Calculated properties

Sc$_{2}$TiMnSi$_{2}$ (space group P$\bar{4}$m2) by r²SCAN -> formation enthalpy -0.71 eV atom⁻¹